DFT results

Within PBEsol, Sr<sub>4</sub>Au<sub>6</sub>AlGa (space group Fmm2) is found to have a cell volume V of 1176 Å³, a number of formula units Z of 4 and a volume per atom of 24.49 Å³.